Ga$_3$AsSb$_2$ (I$\bar{4}$m2, No. 119)
functional: LDA
conventional cell volume: 309.8 Å³
number of formula units Z: 2

Nb$_2$CrCN$_2$ (Pm, No. 6)
functional: r2SCAN
conventional cell volume: 60.89 Å³
number of formula units Z: 1

LiGeP (R3m, No. 160)
functional: PET-OMat-S (machine-learned potential)
conventional cell volume (hexagonal axes): 168.8 Å³
number of formula units Z: 3
volume per atom: 18.76 Å³

PbCu7W8O32 (C2)
functional: r2SCAN+U
conventional cell volume: 1080 Å³
number of formula units Z: 2

CsKGaInCl$_6$ (R3, No. 146)
functional: r2SCAN
conventional cell volume (hexagonal axes): 907.1 Å³
number of formula units Z: 3
volume per atom: 30.24 Å³

NaBiS$_2$ (P4/mmm, No. 123)
functional: LDA
conventional cell volume (4 atoms): 88.06 Å³
volume per atom: 22.01 Å³

LaAuO3 (P21/m)
functional: r2SCAN+rVV10
conventional cell volume: 155.4 Å³
number of atoms in the cell: 10

Heusler LiIrGa$_2$
functional: r2SCAN
conventional cell volume: 219.7 Å³
number of atoms in the cell: 16
volume per atom: 13.73 Å³

ZrWO$_5$ (Pmn2$_1$, No. 31)
functional: LDA
conventional cell volume (Z = 2): 196.8 Å³

CuCdZnO$_3$ (P3m1, No. 156)
functional: SevenNet-l3i5 (machine-learned potential)
conventional cell volume: 163.7 Å³
number of formula units Z: 2

C$_{13}$H$_{14}$FeO$_5$ (P$\bar{1}$, No. 2)
functional: r2SCAN+rVV10
conventional cell volume (66 atoms): 621.1 Å³

Sn$_7$Ge$_5$C$_2$ (Cm, No. 8)
functional: PBEsol
conventional cell volume: 679.8 Å³
number of formula units Z: 2

In$_2$Sn$_3$Si$_2$ (P1, No. 1)
functional: r2SCAN
conventional cell volume (Z = 11): 2218 Å³

In3WO6 (P2/m)
functional: r2SCAN
conventional cell volume: 1289 Å³
number of formula units Z: 8

NiBiSe (P213)
functional: LDA
conventional cell volume (Z = 4): 225.5 Å³

CoMn2O4 (I41/amd)
functional: r2SCAN
conventional cell volume (28 atoms): 298.2 Å³
volume per atom: 10.65 Å³

ScTiTaO$_6$ (P$\bar{3}$1c, No. 163)
functional: HSE06
conventional cell volume: 205.0 Å³
number of atoms in the cell: 18
volume per atom: 11.39 Å³

CaAl4 (I4/mmm)
functional: PBEsol
conventional cell volume (Z = 2): 207.2 Å³
volume per atom: 20.72 Å³

RuGa$_3$ (P4$_2$/mnm, No. 136)
functional: MACE-MPA-0 (machine-learned potential)
conventional cell volume: 291.2 Å³
number of atoms in the cell: 16

Zn2PbGeP4 (I-4)
functional: LDA
conventional cell volume (16 atoms): 333.1 Å³
volume per atom: 20.82 Å³

Tl$_2$InGaF$_6$ (Fm$\bar{3}$m, No. 225)
functional: PET-OMat-S (machine-learned potential)
conventional cell volume: 746.1 Å³
number of atoms in the cell: 40

Li$_5$Cd$_2$GaGe$_2$O$_{10}$ (P2$_1$, No. 4)
functional: r2SCAN
conventional cell volume: 457.2 Å³
number of atoms in the cell: 40
volume per atom: 11.43 Å³

ScZnRhO$_4$ (Imma, No. 74)
functional: r2SCAN+D3(BJ)
conventional cell volume: 314.1 Å³
number of atoms in the cell: 28

YPd$_2$Sn$_2$ (I4/mmm, No. 139)
functional: PET-OMat-S (machine-learned potential)
conventional cell volume: 224.0 Å³
number of atoms in the cell: 10
volume per atom: 22.40 Å³